* Hf2TaSe6 (space group P-31m, trigonal): r2SCAN+D4 volume of the conventional unit cell 219.5 Å³, number of atoms in the cell 9
* CoCuGa2 (space group I-4m2, tetragonal): MACE-MPA-0 (machine-learned potential) volume of the conventional unit cell 102.2 Å³, number of formula units Z 2, volume per atom 12.78 Å³
* Nb31Se4S4 (space group C2/m): r2SCAN volume of the conventional unit cell 1448 Å³, number of atoms in the cell 78
* CaAu2Ge2 (space group I4/mmm): MACE-MPA-0 (machine-learned potential) volume of the conventional unit cell 213.3 Å³, number of atoms in the cell 10
* Pd5Co2Sn (space group I4/mmm, tetragonal): MACE-MPA-0 (machine-learned potential) volume of the conventional unit cell 240.6 Å³, number of atoms in the cell 16
* K3AcAs2S8 (space group C2/c, monoclinic): r2SCAN+rVV10 volume of the conventional unit cell (56 atoms) 1584 Å³, volume per atom 28.29 Å³
* ZrGe5O3 (space group P31m, trigonal): HSE06 volume of the conventional unit cell 138.5 Å³, number of formula units Z 1, volume per atom 15.39 Å³
* Mo3Ti (space group Pm-3n): EAM (force field) volume of the conventional unit cell (Z = 2) 130.8 Å³